Calculated properties

crystal, space group, functional, result
Ca2SnSe3, No. 164, r2SCAN+rVV10, conventional cell volume (6 atoms) 158.6 Å³
LuAgO2, No. 194, r²SCAN, conventional cell volume 124.8 Å³; number of formula units Z 2; volume per atom 15.60 Å³
Al, Fm-3m, EAM (force field), conventional cell volume 66.43 Å³; number of atoms in the cell 4
Sn4As3, No. 166, r2SCAN+rVV10, "conventional cell volume (hexagonal axes, Z = 3) 523.5 Å³"
FeAs2, Pnnm, GGA-PBEsol, conventional cell volume 88.23 Å³; number of atoms in the cell 6
Mg2PtZn, P63/mmc, r²SCAN, conventional cell volume (Z = 2) 141.1 Å³; volume per atom 17.64 Å³
InAl2BN4, No. 111, GGA-PBEsol, conventional cell volume 81.78 Å³; number of atoms in the cell 8
GaIn3N4, No. 6, PET-OMAD-S (machine-learned potential), conventional cell volume 115.4 Å³; number of formula units Z 1